Simulation summary

compound, symmetry, case, theory, filled surface-state level above E_v [eV], mean of the two principal surface stresses (tension positive) [N/m]
GaMoO₄, "I4₁md, #109", "(110) facet, top layer a half layer of O, then a half layer of O, GaMo, 2 O, 2 O and GaMo", r2SCAN+U, 1.00, 1.6